1. tantalum borate in I4₁/amd: r²SCAN depth of the self-trapped hole's level 1.01 eV, hole self-trapping energy 0.094 eV